La2ON (R-3m)
functional: r²SCAN
E above hull: 0.0 meV/atom
E_coh: 6.25 eV per atom
total density of states (TDOS) at E_F: 0.30 per eV per atom
band value of the electronic specific heat coefficient: 2.84 mJ/(mol K²)
mass per unit volume: 7.19 g cm⁻³